r2SCAN with HSE06 band edges gives a N_O center in InGaO3 (#148) (remark: further charges may be stable) a number of unpaired spins in charge state +3 of 0.00, a number of unpaired spins in charge state +2 of 1, a number of unpaired spins in charge state 0 of 1 and a number of unpaired spins in charge state -1 of 0.00.
r2SCAN with HSE06 band edges gives a Ni_Li center in LiNb3O8 (#63) (remark: further charges may be stable) a number of unpaired spins in charge state +3 of 2, a number of unpaired spins in charge state +1 of 2 and a number of unpaired spins in charge state 0 of 1.
r2SCAN+rVV10 with HSE06 band edges gives Cr on Bi's site in rhombohedral Bi2Se3 (R-3m) a number of unpaired spins in charge state 0 of 3.
r2SCAN+rVV10 with HSE06 band edges predicts that a V_H center in C18H15CrNO3 (#2) (site 2i at 0.18 0.81 0.85) (remark: further charges may be stable) has a number of unpaired spins in charge state 0 of 1 and a number of unpaired spins in charge state -1 of 0.00.
r2SCAN with HSE06 band edges gives a Ti_Ta center in cubic double perovskite Ba2ScTaO6 a number of unpaired spins in charge state +1 of 0.00, a number of unpaired spins in charge state 0 of 1, a number of unpaired spins in charge state -1 of 0.00 and a number of unpaired spins in charge state -2 of 1.
r2SCAN with HSE06 band edges gives a Mg_Y center in Y6TeO12 (#148) a number of unpaired spins in charge state +1 of 0.00, a number of unpaired spins in charge state 0 of 1 and a number of unpaired spins in charge state -1 of 0.00.
r2SCAN with HSE06 band edges gives a N_O center in BaSbO2Cl (#63) (remark: further charges may be stable) a number of unpaired spins in charge state 0 of 1 and a number of unpaired spins in charge state -1 of 0.00.
r2SCAN+rVV10 with HSE06 band edges predicts that an O_Br center in ZnBr2 (#142) (site 16d at 0 0.25 0.0) has a number of unpaired spins in charge state 0 of 1 and a number of unpaired spins in charge state -1 of 0.00.
r2SCAN with HSE06 band edges gives an O_i center in CaSiO3-walstromite a number of unpaired spins in charge state +2 of 0.00, a number of unpaired spins in charge state +1 of 1, a number of unpaired spins in charge state 0 of 0.00, a number of unpaired spins in charge state -1 of 1 and a number of unpaired spins in charge state -2 of 0.00.
r2SCAN with HSE06 band edges gives a La_Ca center in Ca2ZrO4 (#55) (remark: further charges may be stable) a number of unpaired spins in charge state +1 of 0.00 and a number of unpaired spins in charge state 0 of 1.
r2SCAN with HSE06 band edges predicts that Ga vacancy in GaAl2N3 (Cm) (site 2a at 0.33 0 0.66) has a number of unpaired spins in charge state +3 of 0.00, a number of unpaired spins in charge state +1 of 0.00, a number of unpaired spins in charge state 0 of 3, a number of unpaired spins in charge state -1 of 2, a number of unpaired spins in charge state -2 of 1 and a number of unpaired spins in charge state -3 of 0.00.
r2SCAN with HSE06 band edges gives Ga on Ge's site in Ge(SO3)2 (P21/c) (remark: further charges may be stable) a number of unpaired spins in charge state +2 of 1, a number of unpaired spins in charge state 0 of 1 and a number of unpaired spins in charge state -1 of 0.00.
r2SCAN with HSE06 band edges gives a Li_Zn center in AgZn3InS5 (#1) (site 1a at 0.5 0.34 0.01) (remark: further charges may be stable) a number of unpaired spins in charge state 0 of 1 and a number of unpaired spins in charge state -1 of 0.00.
r2SCAN with HSE06 band edges predicts that an O_N center in ordered In0.125Al0.875N (#8) (site 4b at 0.03 0.27 0.19) (remark: further charges may be stable) has a number of unpaired spins in charge state +1 of 0.00 and a number of unpaired spins in charge state 0 of 1.
r2SCAN+rVV10 with HSE06 band edges predicts that a Sb_Sn center in SrSn2Cl6·5H2O (#15) (remark: further charges may be stable) has a number of unpaired spins in charge state +1 of 0.00, a number of unpaired spins in charge state -1 of 0.00, a number of unpaired spins in charge state -2 of 1 and a number of unpaired spins in charge state -3 of 0.00.
r2SCAN+rVV10 with HSE06 band edges gives a Ni_Cd center in CdSe (#186) (site 2a at 0 0 0) a number of unpaired spins in charge state +1 of 3 and a number of unpaired spins in charge state 0 of 2.